{"formula": "Sc5Ir4Ga", "sg": "P4/mmm", "xc": "vdW-DF2", "cell volume [Å³]": 183.4, "number of atoms in the cell": 10}
{"formula": "BaSrSe₂O₆", "sg": "R-3, no. 148", "xc": "HSE06", "cell volume (hexagonal axes) [Å³]": 544.1, "number of formula units Z": 3}
{"formula": "MgInCl₃", "sg": "Pm-3m, no. 221", "xc": "r2SCAN", "cell volume (5 atoms) [Å³]": 122.1}
{"formula": "In₄NSbAs₂", "sg": "Pm, no. 6", "xc": "PBEsol", "cell volume [Å³]": 205.8, "number of atoms in the cell": 8, "volume per atom [Å³]": 25.72}
{"formula": "Co₃CSn", "sg": "R-3m, no. 166", "xc": "PBEsol", "cell volume (hexagonal axes) [Å³]": 163.5, "number of formula units Z": 3}
{"formula": "In2GaSb3", "sg": "Imm2", "xc": "PBEsol", "cell volume (Z = 2) [Å³]": 387.2, "volume per atom [Å³]": 32.27}
{"formula": "Ca₃LaMnBi₅", "sg": "P4mm, no. 99", "xc": "r2SCAN", "cell volume (40 atoms) [Å³]": 1241, "volume per atom [Å³]": 31.02}
{"formula": "RbTlGeSeS₂", "sg": "C2/m, no. 12", "xc": "r²SCAN+rVV10", "cell volume [Å³]": 700.3, "number of atoms in the cell": 24}